Computed values

We ran r²SCAN+rVV10 on BeLi₂SiTe₄ [I4̄, tetragonal] (at 300 kelvin) and found that its third-order force as a percentage of the second-order force for classical thermal displacements is 21, its Γ_4ph as a percentage of Γ_total for heat-carrying phonons is 11 and its coherence contribution to lattice thermal conductivity in percent is 1.
When MgBeSn2P4 [I-4] (at 300 K) is calculated with r²SCAN, the third-order force as a percentage of the second-order force for classical thermal displacements is 17, the Γ_4ph as a percentage of Γ_total for heat-carrying phonons is 6 and the coherence contribution to lattice thermal conductivity in percent is 0.00.
We ran r²SCAN on Al₁₂Mo [Im3̄, cubic] (at 600 kelvin) and found that its third-order force as a percentage of the second-order force for classical thermal displacements is 26, its Γ_4ph as a percentage of Γ_total for heat-carrying phonons is 12 and its coherence contribution to lattice thermal conductivity in percent is 20.
We ran r²SCAN on Ga₂MnSe₄ [I4̄2m, tetragonal] (at 600 kelvin) and found that its third-order force as a percentage of the second-order force for classical thermal displacements is 27, its Γ_4ph as a percentage of Γ_total for heat-carrying phonons is 17 and its coherence contribution to lattice thermal conductivity in percent is 3.
When La₂CaS₂F₄ [I4/mmm, tetragonal] (at 300 kelvin) is calculated with r²SCAN, the third-order force as a percentage of the second-order force for classical thermal displacements is 16, the Γ_4ph as a percentage of Γ_total for heat-carrying phonons is 7 and the coherence contribution to lattice thermal conductivity in percent is 8.
We ran r²SCAN+U on AlFeCoO₄ [P4₁22, tetragonal] (at 600 kelvin) and found that its third-order force as a percentage of the second-order force for classical thermal displacements is 20, its Γ_4ph as a percentage of Γ_total for heat-carrying phonons is 6 and its coherence contribution to lattice thermal conductivity in percent is 11.
When Ba6Te2Se3S [C2/m] (at 300 K) is calculated with r²SCAN+rVV10, the third-order force as a percentage of the second-order force for classical thermal displacements is 19, the Γ_4ph as a percentage of Γ_total for heat-carrying phonons is 10 and the coherence contribution to lattice thermal conductivity in percent is 6.
We ran r²SCAN on ScLaS₃ [Pnma, orthorhombic] (at 600 kelvin) and found that its third-order force as a percentage of the second-order force for classical thermal displacements is 24, its Γ_4ph as a percentage of Γ_total for heat-carrying phonons is 16 and its coherence contribution to lattice thermal conductivity in percent is 28.
We ran r²SCAN+U on ZrVSi2O7 [C2] (at 600 K) and found that its third-order force as a percentage of the second-order force for classical thermal displacements is 20, its Γ_4ph as a percentage of Γ_total for heat-carrying phonons is 23 and its coherence contribution to lattice thermal conductivity in percent is 17.
When InGd₃O₆ [R3̄, rhombohedral] (at 600 kelvin) is calculated with r²SCAN, the third-order force as a percentage of the second-order force for classical thermal displacements is 22, the Γ_4ph as a percentage of Γ_total for heat-carrying phonons is 6 and the coherence contribution to lattice thermal conductivity in percent is 12.
We ran r²SCAN+rVV10 on Ba3BiN [P63/mmc] (at 300 K) and found that its third-order force as a percentage of the second-order force for classical thermal displacements is 17, its Γ_4ph as a percentage of Γ_total for heat-carrying phonons is 13 and its coherence contribution to lattice thermal conductivity in percent is 8.
When Al₂BaO₄ [Ama2, orthorhombic] (at 300 kelvin) is calculated with r²SCAN, the third-order force as a percentage of the second-order force for classical thermal displacements is 15.
When Cr₃Se₃S [Cm, monoclinic] (at 600 kelvin) is calculated with r²SCAN, the third-order force as a percentage of the second-order force for classical thermal displacements is 25, the Γ_4ph as a percentage of Γ_total for heat-carrying phonons is 8 and the coherence contribution to lattice thermal conductivity in percent is 7.
We ran r²SCAN on Na2Sb4O7 [C2/c] (at 300 K) and found that its third-order force as a percentage of the second-order force for classical thermal displacements is 17, its Γ_4ph as a percentage of Γ_total for heat-carrying phonons is 16 and its coherence contribution to lattice thermal conductivity in percent is 26.
We ran r²SCAN on Gadox (Gd₂O₂S) (at 600 kelvin) and found that its third-order force as a percentage of the second-order force for classical thermal displacements is 21, its Γ_4ph as a percentage of Γ_total for heat-carrying phonons is 9 and its coherence contribution to lattice thermal conductivity in percent is 2.
When HfCr₃Cu₂S₈ [Pmna, orthorhombic] (at 600 kelvin) is calculated with r²SCAN, the third-order force as a percentage of the second-order force for classical thermal displacements is 26, the Γ_4ph as a percentage of Γ_total for heat-carrying phonons is 12 and the coherence contribution to lattice thermal conductivity in percent is 7.